DFT results

compound  symmetry  system  functional  calculated electronic band gap [eV]  experimental value
trigonal Pb₂CdBr₆  P3̄1m, trigonal  -  RS-DDH  4.14  -
SrCaPd6Ga  Cm  -  HSE06 hybrid DFT  0.00  -
monoclinic Hf₂NbVO₈F₂  Cm, monoclinic  -  r2SCANh  4.37  -
trigonal Ga₆P₃AsSb₂  P3m1, trigonal  -  r2SCANh  0.40  -
Rh2O3(II)-type aluminium oxide  -  -  HSE06 hybrid DFT  7.50  Al2O3 (phase not stated): band gap = 8.85 eV (perpendicular orientation)
CaWO4  P2/c  +1.6% biaxial strain in the (100) plane  DD-RSH-CAM  6.48  -
CeCu6O8I  Fm-3m  -  HSE06 hybrid DFT  0.00  -
monoclinic Sr₂YbMoO₆  P2₁/c, monoclinic  -  HSE06 hybrid DFT  1.23  -
NiSbO2  C2221  -  HSE06 hybrid DFT  0.00  -
rocksaline MgMoN₂  -  ε_biax = -4.5% in the (101̄0) plane  r2SCAN meta-GGA  0.76  -
triclinic C₆H₈N₁₀O₁₀  P1̄, triclinic  -  TASK  2.99  -
murchisite (Cr₅S₆)  -  -  r2SCAN meta-GGA  0.00  -
CdZnInOF5  Pna21  -  HSE06 hybrid DFT  3.74  -
triclinic Ba₈Bi₆O₂₁  P1̄, triclinic  -  HSE06 hybrid DFT  0.00  -
tetragonal Au₃SbSe₄  I4̄2m, tetragonal  -  vdW-DF2  0.00  -
orthorhombic Ta₇Al  Cmmm, orthorhombic  -  WC  0.00  -